DFT results

Task: estimate the PET-OMat-S+D3(BJ) (machine-learned potential) result for Li₂Ba₂BiAs (P6̄m2, No. 187).
Answer: bulk modulus 33 GPa

Q: What does HSE06 give for Cd₃Hg₃S₂Se₄ (P1, No. 1)?
A: The formation energy is -0.53 eV/atom.

Task: estimate the r2SCAN result for uranyl divanadate (P2₁/c, No. 14).
Answer: electrons per atom (filled shells, U 6d) 1.6, band centre from the valence band top (filled shells, U 6d) -3.05 eV, electrons per atom (filled shells, U 5f) 2.7, band centre from the valence band top (filled shells, U 5f) -1.46 eV, electrons per atom (filled shells, V 3d) 2.9 and band centre from the valence band top (filled shells, V 3d) -3.49 eV

Q: What does r2SCAN give for La2Au3Al4Ge (P-4m2)?
A: The plasma frequency is 4.32 eV, the rms Fermi velocity is 6.51 ×10⁵ m/s, the resistivity times mean free path is 17.9 ×10⁻¹⁶ Ω m², the lowest plasma frequency is 2.95 eV, the highest plasma frequency is 4.86 eV and the resistivity times mean free path along best axis is 14.3 ×10⁻¹⁶ Ω m².

Task: estimate the r2SCAN result for Cr₂RuIr₅ (Amm2, No. 38).
Answer: field gradient's asymmetry (Ru) 0.94, quadrupole coupling size (Ru) 21.4 MHz and highest NQR line (Ru) 5.72 MHz

Q: What does r2SCAN give for Mg₇Rh₂Sn₂ (Immm, No. 71)?
A: The permittivity at 633 nm (ε1) is -1.9 and the permittivity at 633 nm (ε2) is 19.

Task: estimate the r2SCAN and r2SCAN+rVV10 result for Ba2ZnS3 (Pnma).
Answer: static dielectric constant 12.0

Task: estimate the HSE06 result for LaIrGa₃ (I4mm, No. 107).
Answer: bulk modulus 91 GPa

Q: What does r2SCAN give for FrIF₆ (R3̄, No. 148)?
A: The mean Bader charge (Fr) is 0.98 e, the mean Bader charge (I) is 3.10 e and the mean Bader charge (F) is -0.68 e.

Q: What does r2SCAN + spin-orbit coupling give for holes in SrPd3O4 (Pm-3n) (remark: The undoped crystal's own electrons and holes change the coefficient by 10 μV/K or more up to 10²⁰ per cm³ at 300 K, up to 10²¹ at 600 K and up to 10²¹ at 900 K, and the second set's often at heavier doping and lower temperature too. Those values, of which some even have their sign reversed, hang on the overlap, and on giving electrons and holes the same relaxation time. r2SCAN can close a real gap)?
A: The Seebeck coefficient at 600 K (doping 1e+18 per cm³) is 17 μV/K, the Seebeck coefficient at 600 K (doping 1e+19 per cm³) is 18 μV/K, the Seebeck coefficient at 600 K (doping 1e+20 per cm³) is 30 μV/K and the Seebeck coefficient at 600 K (doping 1e+21 per cm³) is 92 μV/K.

Task: estimate the r2SCAN result for Ca₂AgGe₂Si (Fmmm, No. 69).
Answer: mean interband ε2 from 800 to 2500 nm 14

Task: estimate the r2SCAN result for SbSeS5 (P1) (remark: signs depend on the cell's orientation).
Answer: second-harmonic coefficient (d22) 36.4 pm/V, second-harmonic coefficient (d11) 17.7 pm/V, second-harmonic coefficient (d32) 17.1 pm/V, second-harmonic coefficient (d13) -16.8 pm/V, second-harmonic coefficient (d14) -11.2 pm/V and second-harmonic coefficient (d23) 10.7 pm/V